{"compound": "Sc3PtGa5", "space_group": "P-62m", "method": "PET-OMat-S (machine-learned potential)", "C44 [GPa]": 76.09, "Poisson's ratio (Hill)": 0.241, "longitudinal acoustic velocity (polycrystalline average) [km/s]": 4.982, "shear sound speed (polycrystalline) [km/s]": 2.909, "Debye temperature derived from elastic moduli [K]": 367.4}
{"compound": "orthorhombic ZnCaSi", "space_group": "Pnma", "method": "DFT-r2SCAN", "σ_abs/V for a small spherical nanoparticle in water at λ = 400–700 nm [μm²/μm³]": 9.5, "σ_abs/V for a small spherical nanoparticle in water at λ = 700–1350 nm [μm²/μm³]": 2.2}
{"compound": "Sr2BiI", "space_group": "R-3m", "method": "DFT-r2SCAN", "conduction-band effective mass [mₑ]": 0.39}
{"compound": "Ti0.46Ta0.15Zr0.15P0.24 metallic glass", "method": "DFT-r2SCAN", "remark": "a learned potential made the glass", "specific mass [g cm⁻³]": 6.88}
{"compound": "orthorhombic C4H6CuO5", "space_group": "Pmn21", "method": "r2SCAN+rVV10", "remark": "without LO-TO splitting", "highest-frequency Γ mode without LO–TO splitting [1/cm]": 3595}
{"compound": "Cs3V5O14", "space_group": "P31m", "method": "DFT-r2SCAN", "nearest-neighbour V–O distance [Å]": 1.60, "nearest-neighbour Cs–O distance [Å]": 3.06}
{"compound": "trigonal Sn2ZrBa3O9", "space_group": "P-3m1", "system": "holes in the valence band", "method": "HSE06 + SOC", "Seebeck coefficient at 900 K and a carrier concentration of 1e+18 cm⁻³ [uV/K]": 833, "Seebeck coefficient at 900 K and a carrier concentration of 1e+19 cm⁻³ [uV/K]": 634, "Seebeck coefficient at 900 K and a carrier concentration of 1e+20 cm⁻³ [uV/K]": 436, "Seebeck coefficient at 900 K and a carrier concentration of 1e+21 cm⁻³ [uV/K]": 238}
{"compound": "cubic CuLa", "space_group": "Pm-3m", "method": "DFT-r2SCAN", "L*": 77, "CIELAB a*": -2, "b* (CIELAB color)": -1, "chroma (C*ab)": 3}
{"compound": "hexagonal PdLuAs", "space_group": "P-62m", "system": "mobile electrons", "method": "HSE06 + SOC", "maximum power factor divided by relaxation time at room temperature [×10¹⁰ W/(m K² s)]": 3.7, "maximum power factor divided by relaxation time at 600 K [×10¹⁰ W/(m K² s)]": 12, "maximum power factor divided by relaxation time at 900 K [×10¹⁰ W/(m K² s)]": 17}
{"compound": "trigonal Ho2O2S", "space_group": "P-3m1", "system": "at 300 K", "method": "DFT-r2SCAN", "cubic anharmonic force as a percentage of the harmonic force at classical thermal displacements": 14, "four-phonon scattering as a percentage of all scattering of heat-carrying phonons": 4, "100 × κC/(κP + κC)": 1}
{"compound": "La5Sn3O", "space_group": "I4/mcm", "system": "(001) surface, ending in half a plane of SnO over 2 La", "method": "DFT-r2SCAN", "tensile surface stress τ averaged over in-plane directions [N/m]": 0.0}
{"compound": "sulphotsumoite (Bi3Te2S)", "method": "DFT-HSE06", "calculated VBM–CBM gap [eV]": 0.0}